RbNaCdSnS4 (I-4) | DFT-r2SCAN | wavenumber of the lowest-lying optical phonon at the Brillouin zone centre (negative if imaginary) 64.20 cm^-1
Heusler MnNi2Sb | DFT-r2SCAN | elastic stiffness c12 145.4 GPa | elastic stiffness c44 78.50 GPa | maximum spin magnetic moment on a single atom 3.901 μ_B | ν_VRH 0.405
NiTe (R3m) | DFT-r2SCAN | DOS within ~0.2 eV of E_F 0.539 states/eV per atom
Ca2YAg3 (Cmmm) | DFT-r2SCAN | spectral width of the hyperbolic regime 0.00 eV | average imaginary part of the interband relative permittivity (800–2500 nm) 23
Fe7Al (C2/m), (20-3) facet | DFT-r2SCAN | specific surface energy 2.37 J/m2
film of ReO3 on 4H-SiC(000-1) | DFT-r2SCAN | interface energy per unit area -5.21 J/m2
SrCuTeF (P4/nmm), substitutional iodine impurity at the tellurium site (I_Te) | r2SCAN with HSE06 band edges | zero-phonon transition energy for hole capture by the q = -1 defect 1.54 eV | E_rel (h⁺ capture at q = -1) 0.43 eV | ⟨ħω⟩ (h⁺ capture, initial q = -1) 16 meV | lower limit on the Huang–Rhys factor for hole capture by a center of charge -1 25.9 | classical activation barrier to radiationless hole capture at a centre of charge -1 0.73 eV | luminescence band maximum for radiative capture of a hole by the defect with charge -1 1.11 eV
Pm-3m SrTiO3(100) on I4/mmm Sr2TiO4(001) | r2SCAN+rVV10 | work of separation W_sep 2.98 J/m2 | shortest film–substrate distance 1.95 Å | interface dipole barrier 2.60 eV